Simulation summary

[PBEsol+DMFT at 600 K with a fixed double counting, paramagnetic] orthorhombic Hf2TiN (space group Immm, orthorhombic): paramagnet's gap by DMFT = 0.0 eV, mass enhancement by DMFT = 1.09, electronic heat capacity coefficient γ by DMFT, per formula unit = 5.3 mJ/(mol K²), largest instantaneous local moment along one axis by DMFT = 1.54 μB, paramagnet's largest lasting local moment along one axis by DMFT = 0.11 μB
[r2SCAN+rVV10 with HSE06 band edges] Sr3TeS2 (space group Immm), interstitial S, in the growth that favours it most: formation energy with Fermi level at valence band top (charge +2) = 1.85 eV, formation energy with Fermi level at valence band top (charge +1) = 1.82 eV, formation energy with Fermi level at valence band top (charge 0) = 1.67 eV, formation energy with Fermi level at valence band top (charge -2) = 6.16 eV
[r2SCAN+rVV10 with HSE06 band edges] trigonal TiS2 (0001)/orthorhombic CaNb2O4 (010) heterojunction: valence offset (film less substrate) = -0.240 eV, conduction offset (film less substrate) = -1.72 eV
[DFT-r2SCAN] orthorhombic Ti3MnAl2 (space group Cmmm, orthorhombic): states at the Fermi level per eV per atom of its element (Ti 3d) = 0.73, states at the Fermi level per eV per atom of its element (Mn 3d) = 0.26, states at the Fermi level per eV per atom of its element (Al 3p) = 0.066
[MACE-MPA-0 (machine-learned potential)] rhombohedral Pb3Sc4O9 (space group R-3, rhombohedral): energy of formation = -2.67 eV/atom
[DFT-r2SCAN] tetragonal Ti4Fe (space group I4/mmm, tetragonal): net moment = 0.00 μB/atom
[r2SCAN+rVV10] hexagonal CsTbS2 (space group P63/mmc, hexagonal): quadrupole coupling size (S) = 0.274 MHz, highest NQR line (S) = 0.137 MHz
[r2SCAN+rVV10] rhombohedral SrCaSe2 (space group R-3m, rhombohedral): rms displacement along one axis at 298 K (Sr) = 0.094 Å, rms displacement along one axis at 298 K (Ca) = 0.097 Å, rms displacement along one axis at 298 K (Se) = 0.092 Å
[DFT-HSE06] GeSi15 (space group Pmm2): calculated widest gap near the Fermi level = 1.085 eV, calculated gap between filled and empty levels = 1.085 eV
[r2SCAN+rVV10] monoclinic NaMgPSO3·9H2O (space group P21, monoclinic): mean Bader charge (Na) = 0.90 e, mean Bader charge (Mg) = 1.78 e, mean Bader charge (H) = 0.63 e, mean Bader charge (P) = 3.42 e, mean Bader charge (O) = -1.36 e, mean Bader charge (S) = -1.06 e
[DFT-r2SCAN] KAuF4 (space group I4/mcm): electron Frohlich coupling = 9.26, mean longitudinal polar phonon = 28 meV
[DFT-r2SCAN] orthorhombic Ca2RhIrSb2 (space group Ibam, orthorhombic): states at the Fermi level = 0.48 per eV per atom